Compound & Space group & Method & Result \\
\hline
InB₆N₇ & Fmm2 & GFN1-xTB (tight binding) & theoretical direct gap Eg,dir 2.211 eV \\
ZnCrF₆ & R3̄ & derived from harmonic phonons (r2SCAN+U, with PBE+U's Born charges) & harmonic volumetric heat capacity at 298 K (r2SCAN+U) 2.85 MJ/(m³·K) \\